r2SCAN with HSE06 band edges run on lithium aluminum nitride (Li3AlN2) (Ia-3), N-on-Al antisite defect, at the defect's most favorable μ limit finished: E_f(q = +2, E_F = E_VBM) = 3.56 eV, E_f(q = +1, E_F = E_VBM) = 4.30 eV, E_f(q = 0, E_F = E_VBM) = 5.28 eV, E_f(q = -1, E_F = E_VBM) = 7.73 eV, E_f(q = -2, E_F = E_VBM) = 9.84 eV, E_f(q = -3, E_F = E_VBM) = 13.38 eV
DFT-r2SCAN run on Sr2PdIn7 (P-4m2) finished: Im ε_inter at ħω = 0.5 eV = 54, Im ε_inter at ħω = 0.75 eV = 35, Im ε_inter at ħω = 1 eV = 22, Im ε_inter at ħω = 1.25 eV = 19, Im ε_inter at ħω = 1.5 eV = 32, Im ε_inter at ħω = 2 eV = 25
r2SCAN+rVV10 run on potassium scandium uranium selenide (K2Sc2USe6) (C2/m) finished: heat of formation = -1.79 eV/atom
DFT-r2SCAN run on Hf4IrAg (P4/mmm) finished: cell volume per atom = 19.6 Å3/atom
SCAN run on BaSrPtGa intermetallic (R3m) finished: D(E) averaged from about 0.2 eV below to about 0.2 eV above E_F = 0.911 states/eV per atom, mean Fermi speed = 3.351 10⁵ m/s
DFT-r2SCAN run on Ag4Cu3 (R3m), neutral Cu interstitial, 28-atom cell finished: largest displacement of a host atom = 2.868 Å
DFT-r2SCAN run on Pd2PtSn4 intermetallic (C2/m) finished: second-order elastic constant C46 = 24.4 GPa
DFT-r2SCAN run on rubidium chromium selenide (RbCr3Se3) (P6_3/m) finished: Cr quadrupolar coupling magnitude = 10.1 MHz, frequency of the uppermost Cr NQR line = 5.60 MHz, zz component of the Se electric-field-gradient tensor in its principal axis system = -6.25 ×10²¹ V/m², quadrupole asymmetry parameter for selenium = 0.38
DFT-r2SCAN run on Ag2In4Ga intermetallic (C2/m) finished: resistivity × MFP, worst axis = 15.3 ×10⁻¹⁶ Ω m²
DFT-r2SCAN run on Ba8IrPdPt2 intermetallic (Cmmm) finished: second-order elastic constant C11 = 42.4 GPa, second-order elastic constant C12 = 11.5 GPa, second-order elastic constant C13 = 19.1 GPa, second-order elastic constant C22 = 43.4 GPa, second-order elastic constant C23 = 18.1 GPa, second-order elastic constant C33 = 41.1 GPa
DFT-PBEsol run on copper gold iodide (Cu3AuI4) (P-43m) finished: cell volume per atom = 27.7 Å3/atom
PET-OMAD-S (machine-learned potential) run on ordered Sc3Al0.5Ga0.5Si2 (C2/m), biaxially strained by +0.8% in the (001) plane finished: min. optical phonon freq. at Γ (imag. as negative) = 95.58 cm⁻¹